Calculated properties

ZrTiSe₄ in I-4m2 by PBEsol -> unit cell volume 281.7 Å³, number of formula units Z 2
ilmenite-type ZnSnO3 in R-3 by MACE-MPA-0 (machine-learned potential) -> unit cell volume (hexagonal axes, Z = 6) 356.7 Å³, volume per atom 11.89 Å³